Within GGA-PBEsol, CaAgSn (P-6m2) is found to have a magnetic moment of 0.00 μB/formula unit.
Fe3Pt4Ni4 (Immm) was studied in optPBE-vdW, where its magnetic moment equals 12.36 μB per formula unit.
SrAl2As2O7 (R32) was studied in r²SCAN, where its net moment per formula unit equals 0.00 μB.
Within LDA, MoReS3Te (P3m1) is found to have a total spin moment of 0.00 μB per formula unit.
Within r2SCAN-L, MoMnIrNi (Pmmm) (remark: doubtful; another spin order may be lower) is found to have a total magnetic moment of 1.71 μB per formula unit.
TmNiSb (F-43m) was studied in GGA-PBE (remark: 4f moments left out), where its total magnetic moment equals 0.00 μB per formula unit.
Within LDA (VWN), isoferroplatinum (FePt3) (remark: not the ground state) is found to have a net magnetic moment of 4.14 μB per formula unit.
Within HSE, CsErZnTe3 (Cmcm) (remark: 4f moments left out) is found to have a net magnetic moment of 0.00 μB per formula unit.
Ti2CoNi (P4/mmm) was studied in r²SCAN, where its total magnetic moment equals 0.00 μB per formula unit.
Ag2MgSnS4 (I-4) was studied in r²SCAN, where its total magnetic moment per formula unit equals 0.00 μB.
Ru2Co (Fmmm) was studied in r²SCAN (remark: another spin order may be lower), where its net magnetic moment equals 3.76 μB/formula unit.
Within r²SCAN, GeNb2O6 (C2/c) is found to have a total spin moment of 0.00 μB/formula unit.